{"compound": "C6H4BrNO2Pb", "space_group": "C2/c", "method": "r2SCAN+rVV10", "field gradient Vzz (Br) [×10²¹ V/m²]": 11.5, "field gradient's asymmetry (Br)": 0.98, "quadrupole coupling size (Br) [MHz]": 85.5, "highest NQR line (Br) [MHz]": 49.1}
{"compound": "LiK3Te2", "space_group": "No. 72", "method": "r2SCAN+rVV10", "field gradient Vzz (Li) [×10²¹ V/m²]": 0.034, "field gradient's asymmetry (Li)": 0.06, "quadrupole coupling size (Li) [MHz]": 0.033, "highest NQR line (Li) [MHz]": 0.017, "field gradient Vzz (Te) [×10²¹ V/m²]": 5.00, "field gradient's asymmetry (Te)": 0.72}